Computed values

According to r2SCAN+rVV10, ordered Ba₀.₅Ca₀.₅Cl₂ (P2/c, no. 13) has a formation enthalpy of -2.89 eV atom⁻¹.